DFT results

According to DFT (r2SCAN), Sc2TeS (P63/mmc) (remark: metallic, and in good metals electrons carry most of the heat) has an electronic thermal conductivity by Wiedemann Franz at 300 K (PBEsol) of 26 W/(m K), a bulk over shear modulus of 1.69, a longitudinal sound speed of 5.61 km/s, a transverse sound speed of 3.22 km/s, a mean sound speed of 3.58 km/s, a Debye temperature of 386 K and a minimum lattice thermal conductivity of 0.88 W/(m K).

At the hybrid DFT (HSE06) level, TaSb (P213) (on the lattice of ScSb) shows a calculated band gap of 0.00 eV.